Ni5SnAs2 [Immm] by r²SCAN => energy above the convex hull 34 meV/atom, atomization energy per atom 4.25 eV atom⁻¹, N(EF) 0.64 per eV per atom, band value of the electronic specific heat coefficient 12.08 mJ/(mol K²), crystallographic density Dx 8.70 g/cm^3, formation energy with SOC -0.220 eV atom⁻¹
La2RuSn4 [Amm2] by r²SCAN => energy above the convex hull 42 meV/atom, atomization energy per atom 4.52 eV atom⁻¹, N(EF) 0.72 per eV per atom, band value of the electronic specific heat coefficient 11.90 mJ/(mol K²), crystallographic density Dx 7.49 g/cm^3, formation energy with SOC -0.642 eV atom⁻¹
MgNiRhIn [F-43m] by r²SCAN => energy above the convex hull 23 meV/atom, atomization energy per atom 3.94 eV atom⁻¹, N(EF) 0.44 per eV per atom, band value of the electronic specific heat coefficient 4.16 mJ/(mol K²), crystallographic density Dx 8.30 g/cm^3
PdCuAgAu [P4mm] by r²SCAN => energy above the convex hull 31 meV/atom, atomization energy per atom 3.67 eV atom⁻¹, N(EF) 0.27 per eV per atom, band value of the electronic specific heat coefficient 2.56 mJ/(mol K²), crystallographic density Dx 12.91 g/cm^3, formation energy with SOC -0.099 eV atom⁻¹
CaNiO3 [I4/mcm] by r2SCAN+U => energy above the convex hull 113 meV/atom, N(EF) 0.23 per eV per atom, band value of the electronic specific heat coefficient 2.75 mJ/(mol K²), crystallographic density Dx 4.69 g/cm^3
ThCu5Sn [Pnma] by r²SCAN => energy above the convex hull 3 meV/atom, atomization energy per atom 4.33 eV atom⁻¹, N(EF) 0.29 per eV per atom, band value of the electronic specific heat coefficient 4.83 mJ/(mol K²), crystallographic density Dx 10.01 g/cm^3, formation energy with SOC -0.238 eV atom⁻¹
AgF [Pmmn] by r²SCAN => energy above the convex hull 14 meV/atom, atomization energy per atom 3.02 eV atom⁻¹, N(EF) 0.07 per eV per atom, band value of the electronic specific heat coefficient 0.32 mJ/(mol K²), crystallographic density Dx 7.37 g/cm^3; vs measured: AgF (Fm-3m): cohesive energy = 136 kcal/mol (six-coordinate structure), density = 7.076 g/cm³ (293 K)
Ti2PtGa [P4/mmm] by r²SCAN => energy above the convex hull 109 meV/atom, atomization energy per atom 5.15 eV atom⁻¹, N(EF) 0.73 per eV per atom, band value of the electronic specific heat coefficient 6.88 mJ/(mol K²), crystallographic density Dx 9.47 g/cm^3, formation energy with SOC -0.669 eV atom⁻¹
NiRu3As4 [Pm] by r²SCAN => energy above the convex hull 24 meV/atom, atomization energy per atom 4.70 eV atom⁻¹, N(EF) 0.31 per eV per atom, band value of the electronic specific heat coefficient 5.76 mJ/(mol K²), crystallographic density Dx 9.14 g/cm^3
Zr2Ti3Ir [R-3m] by r²SCAN => energy above the convex hull 0.0 meV/atom, atomization energy per atom 5.90 eV atom⁻¹, N(EF) 1.07 per eV per atom, band value of the electronic specific heat coefficient 15.06 mJ/(mol K²), crystallographic density Dx 7.83 g/cm^3, formation energy with SOC -0.479 eV atom⁻¹
CaYbHg2Sn2 [P3m1] by r²SCAN => energy above the convex hull 2 meV/atom, atomization energy per atom 2.51 eV atom⁻¹, N(EF) 0.19 per eV per atom, band value of the electronic specific heat coefficient 2.64 mJ/(mol K²), crystallographic density Dx 9.04 g/cm^3, formation energy with SOC -0.620 eV atom⁻¹
MgCuAu6 [P4/mmm] by r²SCAN => energy above the convex hull 18 meV/atom, atomization energy per atom 3.47 eV atom⁻¹, N(EF) 0.31 per eV per atom, band value of the electronic specific heat coefficient 5.84 mJ/(mol K²), crystallographic density Dx 15.8 g/cm^3, formation energy with SOC -0.217 eV atom⁻¹
Ca3Rh3Ge8 [C2/m] by r²SCAN => energy above the convex hull 144 meV/atom, atomization energy per atom 4.33 eV atom⁻¹, N(EF) 0.37 per eV per atom, band value of the electronic specific heat coefficient 12.2 mJ/(mol K²), crystallographic density Dx 6.44 g/cm^3
K2BaInAs2 [Pmc2_1] by r2SCAN+rVV10 => energy above the convex hull 37 meV/atom, atomization energy per atom 2.92 eV atom⁻¹, N(EF) 0.22 per eV per atom, band value of the electronic specific heat coefficient 3.12 mJ/(mol K²), crystallographic density Dx 4.15 g/cm^3
Sr2Pd4CuGa3 [P-4m2] by r²SCAN => energy above the convex hull 46 meV/atom, atomization energy per atom 3.90 eV atom⁻¹, N(EF) 0.48 per eV per atom, band value of the electronic specific heat coefficient 11.4 mJ/(mol K²), crystallographic density Dx 7.42 g/cm^3
YAu3Ga [Pnma] by r²SCAN => energy above the convex hull 20 meV/atom, atomization energy per atom 4.08 eV atom⁻¹, N(EF) 0.38 per eV per atom, band value of the electronic specific heat coefficient 4.45 mJ/(mol K²), crystallographic density Dx 12.79 g/cm^3, formation energy with SOC -0.649 eV atom⁻¹